First-principles data

Within DFT-r2SCAN, orthorhombic Pd$_{3}$Fe (No. 59) is found to have a magnetic moment at the Fe site of 3.54 μ_B. When Pd3Fe (Cu3Au type, Pm-3m) is measured, the ordered moment is 2.86 μB (for Fe).
Within DFT-r2SCAN, rhombohedral Ni$_{17}$MgY (No. 160) is found to have a magnetic moment at the Y site of -0.10 μ_B.